## lautite (AsCuS)
DFT-r2SCAN results
interband onset: 0.44 eV
sunlight absorbed by an opaque piece: 63 %
daylight through a 10 nm film: 37 %
width of hyperbolic range: 0.00 eV
mean interband ε2 from 800 to 2500 nm: 6.2